First-principles data

Within r²SCAN+rVV10, ScInGaNiO6 [R3, rhombohedral] is found to have a cell volume V (hexagonal axes) of 319.3 Å³ and a number of formula units Z of 3.